Calculated properties

[r2SCAN meta-GGA] CaB4O7 [Pmn21], (100) surface, ending in half a plane of CaO over B, from the bulk band edges: surface ionization potential (IP) = 5.60 eV
[MS2] CsCl-type TmCd: bulk modulus B_0 = 69 GPa
[r2SCAN meta-GGA] Mg5Ir6Sn [Cmmm]: imaginary dielectric function ε_2 (interband only) at 0.5 eV = 38, imaginary dielectric function ε_2 (interband only) at 0.75 eV = 10, imaginary dielectric function ε_2 (interband only) at 1 eV = 4.8, imaginary dielectric function ε_2 (interband only) at 1.25 eV = 4.2, imaginary dielectric function ε_2 (interband only) at 1.5 eV = 5.8, imaginary dielectric function ε_2 (interband only) at 2 eV = 13
[r2SCAN meta-GGA] Ca2OsH6 [Fm-3m], T/K = 300: cutoff frequency for 50% of the phonon heat transport in 100 nm grains = 100 cm⁻¹, cutoff frequency for 90% of the phonon heat transport in 100 nm grains = 188 cm⁻¹